Calculated properties

Formula; Space group; Case; Method; Result
Sc₂CoAl₄Ge₂; I4/mmm, no. 139; -; r²SCAN; "electron occupation of the 3d subshell per scandium atom 2.0; band center ε_3d − E_F of occupied Sc states -2.25 eV; electron occupation of the 3d subshell per cobalt atom 8.2; band center ε_3d − E_F of occupied Co states -2.17 eV; electron occupation of the 3p subshell per aluminum atom 2.1; band center ε_3p − E_F of occupied Al states -4.28 eV"
Zr₃MoC₂N₂; Cm, no. 8; -; r²SCAN; shortest interatomic distance 2.149 Å
BaF₂(110)/CuGaTe₂(110) interface; -; -; r2SCAN+rVV10 with HSE06 band edges; "VBM of BaF₂ relative to CuGaTe₂ -5.23 eV; CBM of BaF₂ relative to CuGaTe₂ 2.40 eV"
Na₂HgBr₄; Cmmm, no. 65; -; r²SCAN; electron effective mass 0.43 m_e
Cu2InSeS2; Cc; -; r²SCAN; atomic volume 21 Å³ per atom
Ti₆AuZn₅; Cmmm, no. 65; -; r²SCAN; magnetization M 0.0 μ_B/atom
BeGa₂GeN₄; Pc, no. 7; compare: mixture; BEEF-vdW; "formation energy calculated with the BEEF-vdW functional -0.462 eV/atom; σ(ΔE_f) over the BEEF-vdW ensemble 0.146 eV/atom; spread in the energy relative to the mixture of competing phases 4 meV atom⁻¹; proportion of ensemble members predicting it to be more stable than the competing-phase mixture 0.00 %"
ZrPd₅In₄; P4/mmm, no. 123; -; r²SCAN; "Fermi-level DOS projected onto Zr 4d orbitals (per eV per Zr atom) 0.82; Fermi-level DOS projected onto Pd 4d orbitals (per eV per Pd atom) 0.21; Fermi-level DOS projected onto In 5s orbitals (per eV per In atom) 0.090; Fermi-level DOS projected onto In 5p orbitals (per eV per In atom) 0.33"